compound & symmetry & system & method & work of adhesion to sapphire(0001) (r2SCAN+rVV10) [J m-2] \\
\hline
rhombohedral AlHf & R3̄m, #166 & partner: sapphire(0001) & r2SCAN+rVV10 & 1.86 \\